First-principles data

## Sc2Ni3IrSi4 (space group P-4m2)
r2SCAN results
shear modulus: 77.7 GPa
Young's modulus: 203 GPa
Poisson ratio: 0.31
density: 6.76 g/cm³
hydrostatic bulk modulus: 174 GPa
universal anisotropy index: 0.22

## Ca₆Mg₂₃ (space group Fm3̄m, no. 225)
r2SCAN results
shear modulus: 20 GPa
Young's modulus: 50 GPa

## AgSbTe₃ (space group R3̄m, no. 166)
r²SCAN+rVV10 results
shear modulus: 16 GPa
Young's modulus: 42 GPa

## AgNb₂Te₄ (space group Pm, no. 6)
r²SCAN+rVV10 results
shear modulus: 24.0 GPa
Young's modulus: 63.0 GPa
Poisson ratio: 0.31
density: 7.37 g/cm³
hydrostatic bulk modulus: 55.0 GPa
universal anisotropy index: 1.2

## V₂PdPt (space group Cmmm, no. 65)
r2SCAN results
shear modulus: 101 GPa
Young's modulus: 258 GPa
Poisson ratio: 0.28
density: 11.8 g/cm³
hydrostatic bulk modulus: 191 GPa
universal anisotropy index: 1.5

## Cr₂Mn₂SiB₄ (space group Immm, no. 71)
r2SCAN results
shear modulus: 173 GPa
Young's modulus: 426 GPa

## Sc6GeS4 (space group Cmcm)
r2SCAN results
shear modulus: 48.6 GPa
Young's modulus: 125 GPa
Poisson ratio: 0.29
density: 3.79 g/cm³
hydrostatic bulk modulus: 97.0 GPa

## CuAu₅Ga₄ (space group C2/m, no. 12)
r2SCAN results
shear modulus: 22.7 GPa
Young's modulus: 63.4 GPa
Poisson ratio: 0.40
density: 12.4 g/cm³
hydrostatic bulk modulus: 92.5 GPa
universal anisotropy index: 2.4

## NbNi₂Zn (space group P4/mmm, no. 123)
r2SCAN results
shear modulus: 74.1 GPa
Young's modulus: 196 GPa
Poisson ratio: 0.32
density: 8.94 g/cm³
hydrostatic bulk modulus: 187 GPa
universal anisotropy index: 1.1

## Pr₂Co₂SiC (space group Immm, no. 71)
r2SCAN results
shear modulus: 38.2 GPa
Young's modulus: 102 GPa
Poisson ratio: 0.34
density: 6.74 g/cm³
hydrostatic bulk modulus: 99.7 GPa
universal anisotropy index: 1.9

## SrCu3Sn4O12 (space group Im-3)
r²SCAN+U+rVV10 results
shear modulus: 100 GPa
Young's modulus: 257 GPa

## C22H16F6O2S2 (space group P-1)
r²SCAN+rVV10 results
shear modulus: 4.4 GPa
Young's modulus: 11.8 GPa
Poisson ratio: 0.34
density: 1.65 g/cm³
hydrostatic bulk modulus: 11.5 GPa
universal anisotropy index: 2.5